First-principles data

At the SevenNet-0 (machine-learned potential) level, a neutral Hf vacancy in Cu2HfPd5 (C2/m, No. 12) (32-atom simulation cell, with respect to the elemental phases) shows a defect formation enthalpy ΔHf of 4.04 eV. At the r2SCAN+rVV10 level, NbOCl3 (P42/mnm) shows a distance to the convex hull of 5 meV per atom, a cohesive energy Ec of 4.69 eV per atom and a calculated density of 3.17 g/cm³. In the lab, NbOCl3 (P42/mnm) shows a density of 3.05 g/cm³. At the r2SCAN level, Na3S6Sm2Y (C2/m, No. 12) shows a ⟨V_Bader⟩(Na) of 9.4 Å3, a ⟨V_Bader⟩(Sm) of 17.6 Å3, a ⟨V_Bader⟩(Y) of 14.4 Å3 and a ⟨V_Bader⟩(S) of 33.7 Å3. At the r2SCAN level, GeOsZr (P-62m, No. 189) shows a modulus of rigidity (G) of 105 GPa and an E-modulus of 270 GPa. At the HSE06 + SOC level, ordered W0.5Mo0.5Se2 (P-6m2, No. 187) shows an intrinsic Seebeck coefficient along the a axis at 900 K of 27 μV K⁻¹, a Sc (undoped, 600 K) of -862 μV K⁻¹ and a Sc (undoped, 900 K) of -676 μV K⁻¹. According to PBEsol+DMFT, CoNi3Pt4 (I4/mmm, No. 139) has a largest persistent d-electron local moment in the paramagnet of 1.334 μ_B, a maximum short-time (τ = 0) d-shell moment of 1.818 μ_B and a mass enhancement factor of 2.042. At the r2SCAN+U level, CsKPuF6 (P-31c) shows an on-site magnetic moment m_Pu of 3.51 μ_B. According to r2SCAN+rVV10, amorphous La35Sc26Ti23Zr16 oxide (remark: a learned potential made the glass) has a mass density (ρ) of 5.09 g/cm³. At the r2SCAN+U level, AgCuF4 (P2_1/c, No. 14) shows a distance to the convex hull of 18 meV per atom and a calculated density of 5.19 g/cm³. At the PBEsol level, CsS3ScZn (Cmcm, No. 63) (remark: with a line 88% as strong at 216 cm⁻¹) shows a phonon frequency with the largest IR intensity of 196 cm^-1. According to PET-OMAD-S (machine-learned potential), zinc-blende AsB has a Poisson's ratio νH in the Hill approximation of 0.183, an isotropic aggregate VP of 7.289 km s⁻¹, a vt (polycrystal) of 4.542 km s⁻¹ and an elastic-constant Debye temperature TD of 623.8 K. In the lab, it shows a Poisson's ratio of 0.22 (cubic) and a Debye temperature of 800 K (zincblende). At the r2SCAN level, BSb2Sc4 (I4/mmm, No. 139) (-3% equibiaxial strain in (100)) shows a calculated band-gap energy of 0.00 eV. At the r2SCAN level, Al4O3Zr9 (P6_3/mmc, No. 194) shows a Re(ε) at 633 nm of 5.9 and an imaginary part of the relative permittivity at 633 nm of 22. At the r2SCAN level, ZrZn2In (P4/mmm) shows a worst-axis resistivity scaling figure of merit ρ0 × λ of 18.1 ×10⁻¹⁶ Ω m². According to PBEsol, Sn2Zn (Fm-3m, No. 225) has a lowest q = 0 optical phonon frequency ν_opt (minus sign if imaginary) of 78.04 cm^-1. At the HSE06 level, O7Pr3Sb (Cmcm, No. 63) (remark: 4f levels left out) shows a calculated band-gap energy of 4.55 eV. According to r2SCAN, amorphous Mo72Ti16Nb12 (remark: a learned potential made the glass; some cells are partly ordered; this method failed its lab check) has a κ_tot at 600 K of 14.4 W/(m K). At the r2SCAN+U level, Ca2MnNpO6 (R-3, No. 148) shows an n-type DOS effective mass of 1.7 m_0, an effective density of states in the conduction band at 300 K of 5.7e+19 cm⁻³, an energy distance to the next-lowest conduction band with the same spin orientation of 0.16 eV, an E_CBM(opposite spin) − E_CBM of 0.33 eV, a hole mass of 2.4 m_0 and a valence-band density-of-states effective mass of 3.4 m_0. At the r2SCAN level, a random substitutional alloy of CuAlxGa1−xSe2 (x = 0.875) (I-42d, No. 122) shows an average first-neighbour Al–Se interatomic distance of 2.40 Å and an average first-neighbour Ga–Se interatomic distance of 2.43 Å. At the r2SCAN level, Cu2S2Sr (I4_1/amd, No. 141) shows a ⟨V_Bader⟩(Sr) of 18.7 Å3, a ⟨V_Bader⟩(Cu) of 18.3 Å3 and a ⟨V_Bader⟩(S) of 27.6 Å3. At the r2SCAN+rVV10 and r2SCAN level, CS3Tl2 (C2/c, No. 15) shows an electron polaron coupling constant α of 2.14, an electron polaron binding energy Ep of 38 meV, an effective mass of the electron polaron of 1.0 m_0 and an average LO phonon energy of 17 meV. At the r2SCAN level, the (100) AsPdSb surface (P2_13, No. 198) shows an E_vac − EF of 4.75 eV. According to r2SCAN, amorphous 62In2O3-38Ga2O3 (mol%) (remark: a learned potential made the glass) has a static relative permittivity of 15.125. At the r2SCAN level, S5SrY4 (C2/m, No. 12) shows a per-atom electron population of the occupied Y(4d) states of 2.2, a per-atom electron population of the occupied S(3p) states of 4.8 and a sulfur 3p band centre (filled states only, Fermi level at zero) of -5.32 eV. According to r2SCAN, Al5As2InN4 (R3, No. 146) (+0.8% equibiaxial strain in (0001)) has a cell parameter a of 6.064 Å, a lattice parameter c of 18.03 Å, a calculated density of 3.952 g/cm³, a mean nearest-neighbour distance of 1.990 Å, a distance from nitrogen to the closest atom in its first coordination shell of 1.833 Å and a maximum first-shell bond length around nitrogen of 1.942 Å. At the r2SCAN level, Be17Cr2 (R-3m, No. 166) (spin-restricted) shows a calculated density of 2.75 g/cm³, a cohesive energy Ec of 3.77 eV per atom and a density of states at the Fermi level of 0.429 per eV per atom. At the r2SCAN level, AuSi2As4 (I-42m) shows a volume-normalised absorption cross-section of a small spherical particle in water over 400–700 nm of 12 μm²/μm³ and a volume-normalised absorption cross-section of a small spherical particle in water over 700–1350 nm of 5.9 μm²/μm³. At the r2SCAN level, Ge2LaLiPd (I-4m2, No. 119) shows an average net Bader charge per Li atom of 0.84 e, an average net Bader charge per La atom of 1.54 e, an average net Bader charge per Pd atom of -0.81 e and an average net Bader charge per Ge atom of -0.79 e. According to r2SCAN+rVV10, a random substitutional alloy of GexAg1−xS (x = 0.875) (Pnma, No. 62) has an average first-neighbour Ge–S interatomic distance of 2.40 Å and an average first-neighbour Ag–S interatomic distance of 2.64 Å. At the PET-OMAD-S (machine-learned potential) level, Al2GaMoSc2 (C2/m, No. 12) (shear strain of +3.6% between the [010] and [100] directions) shows a total energy per atom referenced to zero strain of 4.871 meV per atom and a shear stress of 2.544 GPa. At the r2SCAN level, Co78Fe11Zr11 glass (remark: a learned potential made the glass) shows a mass density (ρ) of 8.42 g/cm³. At the r2SCAN level, GeO2 (Cc, No. 9) (remark: elastically unstable) shows an elastic tensor component C11 of 59.0 GPa, an elastic tensor component C12 of 14.4 GPa, an elastic tensor component C13 of 14.6 GPa, an elastic tensor component C22 of 48.0 GPa, an elastic tensor component C23 of 7.1 GPa and an elastic tensor component C33 of 53.5 GPa.